zinc gallium phosphide ZnGa₂P₄ [P2₁], temperature: 300, carriers: holes, doping: 19
functional: AMSET in r²SCAN with spin-orbit coupling
AMSET thermopower at 300 K for 10¹⁹ cm⁻³ hole doping: 326 μV K⁻¹